Calculated properties

* LiBa3IrO6 in C2/c: r²SCAN unit cell volume (Z = 4) 683.8 Å³
* C26H8Br2F14N2O4 in P-1: rVV10 unit cell volume 630.7 Å³, number of formula units Z 1, volume per atom 11.26 Å³
* ZrSi5N8 in I-4: PET-MAD-S 1.6 (machine-learned potential) unit cell volume (28 atoms) 294.1 Å³
* B20 PtAl: PET-MAD (a learned potential that was trained on r2SCAN), at its own relaxed structure and not DFT's unit cell volume (Z = 4) 116.3 Å³
* Ga2AlBi3 in I-4m2: GGA-PBEsol unit cell volume (12 atoms) 381.9 Å³
* dicalcium stannate in Pbam: GGA-PBEsol unit cell volume 180.7 Å³, number of formula units Z 2
* Rh4Ge3Si in Pm: r²SCAN unit cell volume 117.8 Å³, number of formula units Z 1
* monoclinic wolframite-type cupric tungstate: r²SCAN unit cell volume (12 atoms) 130.3 Å³, volume per atom 10.86 Å³
* Ti3Co5Al2 in P4/mmm: r²SCAN unit cell volume (Z = 1) 125.7 Å³
* PrAl2Si2 in P-3m1: r²SCAN unit cell volume (Z = 1) 106.6 Å³, volume per atom 21.32 Å³
* Ti3NbO8 in P2/m: GFN1-xTB (tight binding) unit cell volume (12 atoms) 113.6 Å³
* trithorium tetranitride in R-3m: SCAN unit cell volume (hexagonal axes) 354.5 Å³, number of atoms in the cell 21
* CrMnNi2 in I-4m2: r²SCAN unit cell volume 95.28 Å³, number of formula units Z 2
* Mg2ZnHgSe4 in Cm: MACE-MPA-0 (machine-learned potential) unit cell volume 435.0 Å³, number of formula units Z 2
* Hf4Cu4Ge2Si2BiSb3 in Fmm2: GGA-PBEsol unit cell volume 1152 Å³, number of formula units Z 4
* Cd2ZnO3 in P-3m1: r²SCAN unit cell volume 72.01 Å³, number of formula units Z 1
* CaPb2SnTe4 in P4/mmm: PET-MAD-S 1.6 (machine-learned potential) unit cell volume (Z = 1) 270.9 Å³
* ordered Sn0.5Ge0.5O2 in Cmmm: HSE unit cell volume 127.3 Å³, number of atoms in the cell 12, volume per atom 10.61 Å³
* Ba2Cu2In in Immm: r²SCAN unit cell volume (Z = 2) 282.2 Å³, volume per atom 28.22 Å³
* HfTaTi2Si4 in Pm: GGA-PBEsol unit cell volume 121.5 Å³, number of atoms in the cell 8
* europium(III) oxybromide in P4/nmm: r2SCAN+rVV10 unit cell volume 122.7 Å³, number of formula units Z 2
* IrSiTe3 in R-3: HSE06+D3 unit cell volume (hexagonal axes, 30 atoms) 727.2 Å³
* strontium dioxide in I4/mmm: r²SCAN unit cell volume (Z = 2) 83.52 Å³
* Mo4GaGe in P4/mmm: MACE-MPA-0 (machine-learned potential) unit cell volume (6 atoms) 91.68 Å³
* B3 calcium monoselenide: r²SCAN unit cell volume 283.5 Å³, number of atoms in the cell 8
* Sr2ZrSnO6 in P2_1/c: r²SCAN unit cell volume 271.4 Å³, number of formula units Z 2
* TiZrO4 in Cmmm: r²SCAN unit cell volume 139.9 Å³, number of formula units Z 2, volume per atom 11.66 Å³
* RbAgBr3 in I4/m: PET-OMat-S (machine-learned potential) unit cell volume 666.5 Å³, number of atoms in the cell 20, volume per atom 33.32 Å³
* BaMg2PtIn in I4mm: r²SCAN unit cell volume (Z = 2) 262.3 Å³
* MnFe3Pt4 in I4/mmm: PET-OMat-S (machine-learned potential) (remark: not the ground state) unit cell volume (16 atoms) 227.3 Å³
* Na2MnTeO6 in R3: r2SCAN+U unit cell volume (hexagonal axes, 30 atoms) 359.1 Å³
* BaWS4 in I4_1/acd: r2SCAN+rVV10 unit cell volume 2932 Å³, number of atoms in the cell 96, volume per atom 30.54 Å³